DFT results

| formula | space group | theory | remark | result |
|---|---|---|---|---|
| monoclinic KO₁₂P₄Tb | No. 4 | r²SCAN | signs depend on the cell's orientation | ionic Pockels tensor component r43^ion -0.58 pm/V; ionic Pockels tensor component r32^ion -0.45 pm/V; ionic Pockels tensor component r22^ion -0.54 pm/V; ionic Pockels tensor component r41^ion 0.10 pm/V; ionic Pockels tensor component r12^ion -0.09 pm/V; ionic Pockels tensor component r52^ion 0.04 pm/V |
| monoclinic Cd₂MgTe₃ | No. 9 | r2SCAN and r2SCAN+rVV10 | signs depend on the cell's orientation | ionic Pockels tensor component r33^ion 0.86 pm/V; ionic Pockels tensor component r21^ion 0.59 pm/V; ionic Pockels tensor component r62^ion 0.52 pm/V; ionic Pockels tensor component r11^ion -0.46 pm/V; ionic Pockels tensor component r23^ion -0.39 pm/V; ionic Pockels tensor component r42^ion -0.35 pm/V |